First-principles data

| formula | symmetry | functional | remark | result |
|---|---|---|---|---|
| lanthanum chromium silicide LaCr$_{4}$Si$_{2}$ | Pnnm, No. 58 | DFT-PBE | - | cell volume V 438.8 Å³; number of atoms in the cell 28 |
| intermetallic LaZn$_{5}$ | P6/mmm, No. 191 | DFT (r2SCAN) | - | cell volume V (6 atoms) 107.1 Å³ |
| MnNi6Ga | P4/mmm | LAK | doubtful | cell volume V (Z = 1) 94.24 Å³ |
| BaB2Se6 | Cmce | DFT (r2SCAN) | - | cell volume V 924.5 Å³; number of formula units Z 4 |
| RbTa$_{2}$PS$_{2}$ | P6$_{3}$/mmc, No. 194 | r²SCAN+rVV10 | - | cell volume V (Z = 2) 226.2 Å³; volume per atom 18.85 Å³ |
| lithium strontium oxide Li$_{2}$SrO$_{2}$ | P-3m1, No. 164 | MS1 | - | cell volume V (Z = 1) 60.29 Å³; volume per atom 12.06 Å³ |
| MgPtPd4 | Cmmm | EAM (force field) | - | cell volume V 186.0 Å³; number of atoms in the cell 12 |
| hafnium aluminum nitride Hf$_{3}$Al$_{2}$N | P4$_{1}$32, No. 213 | DFT (r2SCAN) | - | cell volume V (Z = 4) 387.4 Å³; volume per atom 16.14 Å³ |
| intermetallic CuAuAgIn | I-4m2, No. 119 | r²SCAN+rVV10 | - | cell volume V 132.7 Å³; number of atoms in the cell 8; volume per atom 16.59 Å³ |
| strontium palladium phosphide SrPd$_{3}$P | Cm, No. 8 | DFT (r2SCAN) | - | cell volume V (Z = 4) 378.4 Å³ |
| strontium rhodium oxide SrRh$_{2}$O$_{4}$ | P2/c, No. 13 | DFT (r2SCAN) | - | cell volume V 186.6 Å³; number of formula units Z 2 |
| ZrSSe | P-3m1, No. 164 | rev-vdW-DF2 | - | cell volume V 143.0 Å³; number of atoms in the cell 6 |